Simulation summary

With r²SCAN+rVV10, we obtain for MnUSbN (P4/nmm) a formation energy from the elements of -0.96 eV per atom. Calculations on KPt₄As₂ (potassium platinum arsenide) (Cmmm) with r2SCAN yield a formation energy from the elements of -0.44 eV per atom. Calculations on intermetallic Ru₂CuAl (Fm3̄m) with PBE (remark: doubtful: it includes the strain energy of another functional's geometry) yield a formation energy from the elements of -0.06 eV per atom. Calculations on CaIrGe₃ (calcium iridium germanide) (I4mm) with r2SCAN yield a formation energy from the elements of -0.54 eV per atom. Calculations on HfZrC₂ (hafnium zirconium carbide) (R3̄m) with SevenNet-0 (machine-learned potential) yield a formation energy from the elements of -0.93 eV per atom. Calculations on BaBi₂MgO₆ (barium bismuth magnesium oxide) (R3) with HSE06 yield a formation energy from the elements of -1.71 eV per atom. Calculations on intermetallic MoGa₄ (Im3̄m) with r2SCAN yield a formation energy from the elements of -0.17 eV per atom. Calculations on LiCuSn₄Te₅ (lithium copper tin telluride) (I4̄) with r2SCAN yield a formation energy from the elements of -0.30 eV per atom. Calculations on AuBaBH₄ (R3m) with r2SCAN yield a formation energy from the elements of -0.39 eV per atom. With PBEsol, we obtain for Zn₃InScO₆ (zinc indium scandium oxide) (R3m) a formation energy from the elements of -1.96 eV per atom. With r2SCAN, we obtain for VBe₄C₃ (vanadium beryllium carbide) (R3̄m) a formation energy from the elements of -0.30 eV per atom. With r2SCAN, we obtain for BaSi2As2 (P42mc) a formation energy from the elements of -0.65 eV per atom. Calculations on Rb₃Au₂I₅ (rubidium gold iodide) (C2/m) with PBE yield a formation energy from the elements of -0.91 eV per atom. Calculations on MnCrSe₂ (manganese chromium selenide) (C2/m) with r2SCAN yield a formation energy from the elements of -0.78 eV per atom. With r²SCAN+D4, we obtain for Hg₃GeS₂F₆ (P3̄m1) a formation energy from the elements of -1.68 eV per atom. Calculations on Y₂CF (R3̄m) with r2SCAN yield a formation energy from the elements of -1.84 eV per atom. Calculations on intermetallic Cu₂RhPt (I4/mmm) with r2SCAN yield a formation energy from the elements of 0.00 eV per atom. With r2SCAN, we obtain for intermetallic NpPt₁₅Al₄ (P4/mmm) a formation energy from the elements of -0.73 eV per atom. With r2SCAN, we obtain for Y3Cu3O8 (Cm) a formation energy from the elements of -2.36 eV per atom. Calculations on intermetallic TiAuGa (F4̄3m) with r²SCANh yield a formation energy from the elements of -0.49 eV per atom. Calculations on fluorite-type MgH₂ with r2SCAN yield a formation energy from the elements of -0.15 eV per atom. Experimentally, MgH2 (P42/mnm) has a formation enthalpy of -74 kJ/mol, or -0.256 eV/atom (298 K). With HSE06, we obtain for HgLi₂SiTe₄ (I4̄2m) a formation energy from the elements of -0.56 eV per atom. With PBE, we obtain for CaSn2F6 (Pnnm) a formation energy from the elements of -2.79 eV per atom. Calculations on KYTe2 (R-3m) with HSEsol yield a formation energy from the elements of -1.62 eV per atom. Calculations on K2LiCoCl6 (Fm-3m) with r²SCAN+rVV10 yield a formation energy from the elements of -1.71 eV per atom. Calculations on Al₃O₇P (R3m) with r2SCAN yield a formation energy from the elements of -3.05 eV per atom. With r2SCAN, we obtain for SrPd₂H₅ (strontium palladium hydride) (I4/mmm) a formation energy from the elements of -0.30 eV per atom. Calculations on RbPbF3 (R3c) with HSE06+D3 yield a formation energy from the elements of -2.58 eV per atom. With PBEsol, we obtain for AgSc₄C₂I (P6̄m2) a formation energy from the elements of -0.61 eV per atom. With optB86b-vdW, we obtain for α-SnS a formation energy from the elements of -0.54 eV per atom. As measured, it has a formation enthalpy of -24.3 kcal/mol, or -0.527 eV/atom (298 K). Calculations on intermetallic CoAuBi₄ (C2/m) with rev-vdW-DF2 yield a formation energy from the elements of 0.15 eV per atom. With r2SCAN, we obtain for EuAl2Ge2 (P-3m1) a formation energy from the elements of -0.51 eV per atom.